formula & space group & system & theory & remark & thermoelectric power (TEP) at 300 K with doping of 1e+18 per cubic centimetre [uV/K] & thermoelectric power (TEP) at 300 K with doping of 1e+19 per cubic centimetre [uV/K] & thermoelectric power (TEP) at 300 K with doping of 1e+20 per cubic centimetre [uV/K] & thermoelectric power (TEP) at 300 K with doping of 1e+21 per cubic centimetre [uV/K] \\
\hline
Ba2VO2F5 & P-1, no. 2 & CB electrons & r²SCAN + spin-orbit coupling & The electrons are so heavy that they may hop rather than move in bands, which the calculation assumes & -777 & -579 & -380 & -175 \\
BaMg2Se3 & Immm, no. 71 & p-type transport & r²SCAN + spin-orbit coupling & - & 410 & 220 & 77 & 71 \\
WMoS4 & Amm2 & electrons & r²SCAN + spin-orbit coupling & The undoped crystal's own electrons and holes change the coefficient by 10 μV/K or more up to 10¹⁸ per cm³ at 900 K, and the second set's often at heavier doping and lower temperature too. Those values hang on the gap, and on giving electrons and holes the same relaxation time. r2SCAN usually makes a gap too narrow. HSE06 gives these bands a gap of 1.49 eV & -571 & -376 & -202 & -78 \\
SrZnO2 & Pnma, no. 62 & p-type transport & r²SCAN + spin-orbit coupling & - & 705 & 506 & 307 & 112 \\